Computed values

[DFT-r2SCAN] LaGaAsBi (#20): longest La–neighbour distance in the first coordination sphere = 3.510 Å